Calculated properties

In2SnBr4 (C2/m) by PET-OMat-S (machine-learned potential) => cell volume V (Z = 2) 562.0 Å³
IrCu3 (P-6m2) by HISS+SOC => cell volume V 50.85 Å³, number of formula units Z 1
Na2SnO2 (P212121) by SevenNet-l3i5+D3(BJ) (machine-learned potential) => cell volume V 323.5 Å³, number of atoms in the cell 20
InGa3Sb4 (Pmm2) by r2SCAN => cell volume V (8 atoms) 242.8 Å³
KSbO (P21/m) by vdW-DF3-opt2 => cell volume V 144.4 Å³, number of atoms in the cell 6
InRhTiO5 (P-1) by r²SCAN+U => cell volume V (Z = 2) 182.2 Å³, volume per atom 11.39 Å³
Co4Pt3Ni3 (P3m1) by EAM (force field) => cell volume V (Z = 1) 122.3 Å³
TiNbTa4Ni2Al16 (Fmm2) by r2SCAN => cell volume V (96 atoms) 1472 Å³
Cu6ZnGe (P-6m2) by LDA => cell volume V 92.75 Å³, number of atoms in the cell 8
HfTeH2 (R3m) by HISS+SOC => cell volume V (hexagonal axes) 163.9 Å³, number of atoms in the cell 12, volume per atom 13.66 Å³
KNaRe2N4 (P-3m1) by r2SCAN => cell volume V 89.76 Å³, number of formula units Z 1, volume per atom 11.22 Å³
Mg5ZnS2Te4 (Cm) by PBEsol => cell volume V (Z = 2) 684.0 Å³, volume per atom 28.50 Å³
Ti2Ni (I4/mcm) by PET-OMat-S (machine-learned potential) => cell volume V (Z = 4) 177.3 Å³
Ga4P2AsSb (Cm) by PBE => cell volume V 379.5 Å³, number of atoms in the cell 16, volume per atom 23.72 Å³
Sn2ZnS2Se (P3m1) by PW91 => cell volume V 188.1 Å³, number of formula units Z 1
K2FeO4 (Pnma) by r²SCAN+U => cell volume V 454.4 Å³, number of formula units Z 4